Compound & Space group & Method & Hull distance [meV atom⁻¹] & Cohesive energy Ec [eV/atom] & ρ_calc [g/cm^3] \\
\hline
Ce(SH)2Br & P21/m, monoclinic & DFT-r2SCAN & 0.0 & 3.92 & 3.92 \\